First-principles data

isotropic Eliashberg theory in r2SCAN predicts that Mg3B4O (P3m1) has a superconducting Tc within the isotropic approximation to Eliashberg theory of 23.0 K.